vdW-DF-cx predicts that trigonal IrTeI [P3m1, trigonal] has a net moment of 0.00 μB/atom.
r²SCAN gives monoclinic Ba3Cu2Mn4S8 (barium copper manganese sulfide) [C2/m, monoclinic] a density of 4.25 g/cm³, an energy above competing phases of 65 meV/atom and a cohesive energy of 4.35 eV/atom.
PBE+U gives orthorhombic GdAuAs2 (gadolinium gold arsenide) [Cmce, orthorhombic] an energy of formation of -0.73 eV/atom.
GGA-PBEsol gives C15 TaV2 (+1% isotropic strain within the (001) plane) a density of 10.64 g/cm³, a mean distance to the nearest neighbour of 2.626 Å, a shortest distance from V to its first shell of neighbours of 2.489 Å, a longest distance from V to its first shell of neighbours of 2.518 Å and a strain normal to the (001) plane of -1.287 %.
SevenNet-0 (machine-learned potential) gives Cu2CdO4 [I41/amd] a lowest optical phonon at the zone centre (negative if imaginary) of 46.67 cm⁻¹.
vdW-DF predicts that tetragonal ordered LiI0.5Br0.5 [P4/mmm, tetragonal] (remark: doubtful: it includes the strain energy of another functional's geometry) has an energy of mixing from LiBr and LiI in the Fm-3m structure of 23.35 meV/atom.
r²SCAN+rVV10 predicts that tetragonal Ta3Te2 (tantalum telluride) [I4/mmm, tetragonal] has a net moment of 0.00 μB/atom.
rev-vdW-DF2 gives rhombohedral Lu4CO2Se2 [R-3m, rhombohedral] an energy of formation of -2.30 eV/atom.
r²SCAN gives cubic Na2CdPb intermetallic [F-43m, cubic] a net moment of 0.00 μB/atom.
DD-r²SCANH with spin-orbit coupling gives tetragonal PbAl2S4 (lead aluminum sulfide) [I422, tetragonal] a computed band gap of 2.62 eV.
r²SCAN+rVV10 predicts that rhombohedral Lu2CBr2 [R-3m, rhombohedral] has a mean electron mass of 0.50 m_e.
MACE-MPA-0 (machine-learned potential) predicts that osbornite (TiN) (+1.2% [001] uniaxial strain) has an energy relative to the unstrained cell of 2.060 meV/atom and a uniaxial stress, positive in tension of 5.698 GPa.